{"formula": "ScNbMoGa", "sg": "P4mm", "xc": "r²SCAN", "volume of the unit cell (Z = 1) [Å³]": 70.30}
{"formula": "LiLuCo2B8", "sg": "Amm2", "xc": "r²SCAN", "unit cell volume (Z = 2) [Å³]": 206.9}
{"formula": "SnGeTeSe", "sg": "Cm", "xc": "PBEsol", "volume of the conventional unit cell [Å³]": 419.8, "number of formula units Z": 4}
{"formula": "MoBi2O6", "sg": "Aea2", "xc": "r2SCAN+rVV10", "unit cell volume [Å³]": 492.8, "number of formula units Z": 4}
{"formula": "cubic perovskite PdCaH3", "xc": "PBE", "volume of the unit cell (Z = 1) [Å³]": 51.65, "volume per atom [Å³]": 10.33}
{"formula": "Tc3Nb", "sg": "P63/mmc", "xc": "r²SCAN", "unit cell volume (Z = 2) [Å³]": 121.1, "volume per atom [Å³]": 15.14}
{"formula": "Cr3Ga3Al6Si", "sg": "P63/mmc", "xc": "PBE", "conventional cell volume [Å³]": 383.5, "number of formula units Z": 2}
{"formula": "CuBaCsO2", "sg": "Pnma", "xc": "r2SCAN+U", "unit cell volume (Z = 4) [Å³]": 449.2}